DFT results

Task: estimate the r²SCAN+rVV10 result for melt-quenched amorphous 28.3Al2O3·55.3GeO2·13.2SiO2·3.3Ga2O3 (remark: a learned potential made the glass).
Answer: average Al Born effective charge Z* 2.79 e, average Ga Born effective charge Z* 2.92 e, average Ge Born effective charge Z* 3.30 e, average O Born effective charge Z* -1.74 e and average Si Born effective charge Z* 3.24 e

Q: What does r²SCAN+rVV10 give for melt-quenched amorphous As39Se61 (remark: a learned potential made the glass)?
A: The average As Born effective charge Z* is 1.70 e and the average Se Born effective charge Z* is -1.10 e.

Task: estimate the r²SCAN+rVV10 result for melt-quenched amorphous Ga25Ge14Se61 (remark: a learned potential made the glass).
Answer: average Ga Born effective charge Z* 2.48 e, average Ge Born effective charge Z* 2.49 e and average Se Born effective charge Z* -1.59 e

Q: What does r²SCAN+rVV10 give for melt-quenched amorphous 53.8In2O3·46.2SiO2 (remark: a learned potential made the glass)?
A: The average In Born effective charge Z* is 3.23 e, the average O Born effective charge Z* is -1.95 e and the average Si Born effective charge Z* is 3.23 e.

Task: estimate the r²SCAN+rVV10 result for amorphous Si66Mg26La8 oxide (remark: a learned potential made the glass).
Answer: average La Born effective charge Z* 3.82 e, average Mg Born effective charge Z* 2.04 e, average O Born effective charge Z* -1.72 e and average Si Born effective charge Z* 3.15 e

Task: estimate the r²SCAN+rVV10 result for melt-quenched amorphous 74.3SiO2·20.9ZrO2·4.7B2O3 (remark: a learned potential made the glass).
Answer: average B Born effective charge Z* 2.21 e, average O Born effective charge Z* -1.75 e, average Si Born effective charge Z* 3.32 e and average Zr Born effective charge Z* 4.40 e

Q: What does r²SCAN+rVV10 give for amorphous Si65La30B5 oxynitride with 15% N (remark: a learned potential made the glass)?
A: The average B Born effective charge Z* is 2.13 e, the average La Born effective charge Z* is 3.97 e, the average N Born effective charge Z* is -2.26 e, the average O Born effective charge Z* is -1.97 e and the average Si Born effective charge Z* is 3.23 e.

Q: What does r²SCAN+rVV10 give for melt-quenched amorphous (In2O3)0.69(Ga2O3)0.21(Al2O3)0.1 (remark: a learned potential made the glass)?
A: The average Al Born effective charge Z* is 2.76 e, the average Ga Born effective charge Z* is 2.92 e, the average In Born effective charge Z* is 3.24 e and the average O Born effective charge Z* is -2.08 e.

Task: estimate the r²SCAN+rVV10 result for melt-quenched amorphous 36.1La2O3·63.9HfO2 (remark: a learned potential made the glass).
Answer: average Hf Born effective charge Z* 4.75 e, average La Born effective charge Z* 4.16 e and average O Born effective charge Z* -2.56 e

Task: estimate the r²SCAN+rVV10 result for melt-quenched amorphous 60.6SnO2·29Ga2O3·10.3ZnO (remark: a learned potential made the glass).
Answer: average Ga Born effective charge Z* 3.07 e, average O Born effective charge Z* -2.04 e, average Sn Born effective charge Z* 4.04 e and average Zn Born effective charge Z* 2.26 e

Q: What does r²SCAN+rVV10 give for melt-quenched amorphous 67HfO2·33MgO (remark: a learned potential made the glass)?
A: The average Hf Born effective charge Z* is 4.77 e, the average Mg Born effective charge Z* is 2.16 e and the average O Born effective charge Z* is -2.35 e.

Q: What does r²SCAN+rVV10 give for melt-quenched amorphous 46La2O3·54TiO2 (remark: a learned potential made the glass)?
A: The average La Born effective charge Z* is 4.22 e, the average O Born effective charge Z* is -2.51 e and the average Ti Born effective charge Z* is 4.26 e.

Q: What does r²SCAN+rVV10 give for melt-quenched amorphous (In2O3)0.628(Ga2O3)0.142(ZnO)0.23 (remark: a learned potential made the glass)?
A: The average Ga Born effective charge Z* is 2.99 e, the average In Born effective charge Z* is 3.26 e, the average O Born effective charge Z* is -2.15 e and the average Zn Born effective charge Z* is 2.19 e.

Q: What does r²SCAN+rVV10 give for melt-quenched amorphous B0.64Si0.19Al0.17O0.638N0.638 (remark: a learned potential made the glass)?
A: The average Al Born effective charge Z* is 2.78 e, the average B Born effective charge Z* is 2.10 e, the average N Born effective charge Z* is -2.05 e, the average O Born effective charge Z* is -1.76 e and the average Si Born effective charge Z* is 3.28 e.

Task: estimate the r²SCAN+rVV10 result for amorphous Si45B32Al23 oxide (remark: a learned potential made the glass; the cells have voids).
Answer: average Al Born effective charge Z* 2.67 e, average B Born effective charge Z* 2.20 e, average O Born effective charge Z* -1.60 e and average Si Born effective charge Z* 3.21 e

Task: estimate the r²SCAN+rVV10 result for amorphous Si61Ca39 oxynitride with 45% N (remark: a learned potential made the glass).
Answer: average Ca Born effective charge Z* 2.39 e, average N Born effective charge Z* -2.29 e, average O Born effective charge Z* -1.97 e and average Si Born effective charge Z* 3.03 e

Q: What does r²SCAN+rVV10 give for melt-quenched amorphous Ge50Se50 (remark: a learned potential made the glass)?
A: The average Ge Born effective charge Z* is 2.01 e and the average Se Born effective charge Z* is -2.01 e.

Q: What does r²SCAN+rVV10 give for melt-quenched amorphous 70ZrO2·30PbO (remark: a learned potential made the glass)?
A: The average O Born effective charge Z* is -2.65 e, the average Pb Born effective charge Z* is 3.14 e and the average Zr Born effective charge Z* is 5.09 e.

Task: estimate the r²SCAN+rVV10 result for melt-quenched amorphous 25.8Al2O3·34MgO·22.6HfO2·17.6SiO2 (remark: a learned potential made the glass).
Answer: average Al Born effective charge Z* 2.75 e, average Hf Born effective charge Z* 4.50 e, average Mg Born effective charge Z* 2.08 e, average O Born effective charge Z* -1.93 e and average Si Born effective charge Z* 3.26 e

Task: estimate the r²SCAN+rVV10 result for melt-quenched amorphous Ge20Sb15Te37Se28 (remark: a learned potential made the glass).
Answer: average Ge Born effective charge Z* 2.45 e, average Sb Born effective charge Z* 3.11 e, average Se Born effective charge Z* -1.89 e and average Te Born effective charge Z* -1.20 e

Task: estimate the r²SCAN+rVV10 result for melt-quenched amorphous Ge21P6Se65S8 (remark: a learned potential made the glass).
Answer: average Ge Born effective charge Z* 2.41 e, average P Born effective charge Z* 1.43 e, average S Born effective charge Z* -1.34 e and average Se Born effective charge Z* -0.75 e

Task: estimate the r²SCAN+rVV10 result for melt-quenched amorphous Al0.5Hf0.39Sc0.11O0.727N0.645 (remark: a learned potential made the glass).
Answer: average Al Born effective charge Z* 2.80 e, average Hf Born effective charge Z* 4.48 e, average N Born effective charge Z* -2.84 e, average O Born effective charge Z* -2.36 e and average Sc Born effective charge Z* 3.64 e

Q: What does r²SCAN+rVV10 give for melt-quenched amorphous Hf0.76Al0.18La0.06O1.276N0.403 (remark: a learned potential made the glass)?
A: The average Al Born effective charge Z* is 2.95 e, the average Hf Born effective charge Z* is 4.81 e, the average La Born effective charge Z* is 4.22 e, the average N Born effective charge Z* is -3.04 e and the average O Born effective charge Z* is -2.52 e.

Task: estimate the r²SCAN+rVV10 result for amorphous As25Se70S5 (remark: a learned potential made the glass).
Answer: average As Born effective charge Z* 1.73 e, average S Born effective charge Z* -1.01 e and average Se Born effective charge Z* -0.54 e